C49-TiSi2 by DFT-r2SCAN → plasma energy ħω_p 3.3 eV, root mean square electron velocity on the Fermi surface 0.49 ×10⁶ m/s, Allen–Dynes logarithmically averaged phonon energy 32 meV, root-mean-square phonon energy ħω_2 weighted by electron–phonon coupling 36 meV, λ⟨ω²⟩ 270 meV², phonon energy at which the cumulative electron-phonon coupling λ(ω) reaches half its total 36 meV [measured: TiSi2 (Fddd): plasma energy 4.2 eV (optical)]
Pt5AlP (P4/mmm) by PBEsol with spin–orbit coupling → plasma energy ħω_p 2.8 eV, root mean square electron velocity on the Fermi surface 0.61 ×10⁶ m/s, spin-summed Fermi-level DOS 0.12 per eV per atom, electron-phonon coupling parameter λep 0.14, transport EPC parameter 0.15, phonon energy at which the cumulative transport electron-phonon coupling reaches half its total 8.5 meV
SnZnY (P63/mmc) by PBEsol with spin–orbit coupling → plasma energy ħω_p 2.6 eV, root mean square electron velocity on the Fermi surface 0.58 ×10⁶ m/s, spin-summed Fermi-level DOS 0.17 per eV per atom, electron-phonon coupling parameter λep 0.13, transport EPC parameter 0.13, phonon energy at which the cumulative transport electron-phonon coupling reaches half its total 15 meV
Fe15Pd (Pm-3m) by DFT-PBEsol → majority-spin plasma energy 4.8 eV, majority-spin density of states at the Fermi level 0.77 per eV per atom, electron-phonon coupling strength in the majority-spin channel 0.33, electron–phonon transport coupling constant λtr for majority-spin carriers 0.35, Drude plasma energy ħω_p in the minority-spin channel 2.8 eV, Fermi-level DOS of minority-spin electrons 0.41 per eV per atom